{"formula": "CaNiTi(PO4)3", "sg": "R3c", "xc": "HSE", "calculated single-spin-channel band gap [eV]": 4.26}
{"formula": "CaO₇Ta₂Tl₂", "sg": "C2/m, no. 12", "xc": "r2SCAN+rVV10 shifted to the HSE06 gap", "refractive index in the long-wavelength limit": 2.26, "high-frequency dielectric constant": 5.10, "real refractive index (589 nm)": 2.34, "double refraction at long wavelengths": 0.100, "optical birefringence at 589 nm": 0.117, "νd": 20}
{"formula": "CNiY", "sg": "P4₂/mmc, no. 131", "xc": "r²SCAN", "bulk resistivity at room temperature [micro-ohm cm]": 9}
{"formula": "CaCo₂O₄", "sg": "Pnma, no. 62", "case": "interstitial H atom", "xc": "r2SCAN with HSE06 band edges", "N_unpaired (q = +1)": 0.00, "N_unpaired (q = 0)": 1}
{"formula": "C₁₆H₁₉BrFeO₃", "sg": "P2₁, no. 4", "xc": "r2SCAN+rVV10 shifted to the HSE06 gap", "refractive index in the long-wavelength limit": 1.69, "high-frequency dielectric constant": 2.86, "real refractive index (589 nm)": 1.71, "double refraction at long wavelengths": 0.058, "optical birefringence at 589 nm": 0.068, "νd": 44}
{"formula": "AlAsP (56.25% P)/InGaP (37.5% In) heterojunction (substrate: GaAs(001))", "xc": "HSE06 + spin-orbit coupling", "conduction band discontinuity ΔEc (positive if higher in In₀.₃₇₅Ga₀.₆₂₅P) [eV]": 0.352, "valence band discontinuity ΔEv (positive if higher in AlAs₀.₄₃₇₅P₀.₅₆₂₅) [eV]": -0.303, "calculated band gap of AlAs₀.₄₃₇₅P₀.₅₆₂₅ [eV]": 1.902, "calculated band gap of In₀.₃₇₅Ga₀.₆₂₅P [eV]": 1.951}
{"formula": "PtSnZr", "sg": "P6₃mc, no. 186", "xc": "r²SCAN", "V/N [Å³/atom]": 21}
{"formula": "TlCoInF6", "sg": "C2/m", "xc": "r2SCAN+U shifted to the HSE06 gap", "refractive index in the long-wavelength limit": 1.57, "high-frequency dielectric constant": 2.46, "real refractive index (589 nm)": 1.59, "double refraction at long wavelengths": 0.006, "optical birefringence at 589 nm": 0.006, "νd": 38}
{"formula": "Fe₁₁Si₅", "sg": "Pm3̄m, no. 221", "xc": "r²SCAN", "Fe 3d partial density of states at the Fermi level per eV per Fe atom": 0.68, "Si 3p partial density of states at the Fermi level per eV per Si atom": 0.092}
{"formula": "Ag₂AlTe₃", "sg": "Cc, no. 9", "xc": "r2SCAN+rVV10", "bulk modulus B0 [GPa]": 49}
{"formula": "AlSc₂Tc₃", "sg": "P6₃/mmc, no. 194", "xc": "r²SCAN", "bulk modulus B0 [GPa]": 168}
{"formula": "cubic ScPtSb(110)/tetragonal Cu₂ZnGeS₄(110) heterojunction", "xc": "r2SCAN+rVV10 with HSE06 band edges", "valence band discontinuity ΔEv (positive if higher in ScPtSb) [eV]": 1.56, "conduction band discontinuity ΔEc (positive if higher in ScPtSb) [eV]": 0.68}
{"formula": "AsBe₂P₃Sn₂", "sg": "C2, no. 5", "xc": "GGA-PBEsol", "remark": "doubtful", "total (electronic + ionic) dielectric constant": 14}
{"formula": "Sn2SbO6", "sg": "P42/mnm", "xc": "r2SCAN+rVV10", "E_form [eV per atom]": -1.7}
{"formula": "Cu₂Ni₃Zn₄", "sg": "C2/m, no. 12", "xc": "r²SCAN", "Ni 3d partial density of states at the Fermi level per eV per Ni atom": 0.62, "Cu 3d partial density of states at the Fermi level per eV per Cu atom": 0.088, "Zn 3d partial density of states at the Fermi level per eV per Zn atom": 0.010}
{"formula": "Ba₄Nb₂O₉", "sg": "P6₃/m, no. 176", "xc": "r²SCAN", "second-order elastic constant C11 [GPa]": 140, "second-order elastic constant C12 [GPa]": 68.8, "second-order elastic constant C13 [GPa]": 55.9, "second-order elastic constant C33 [GPa]": 103, "second-order elastic constant C44 [GPa]": 32.8}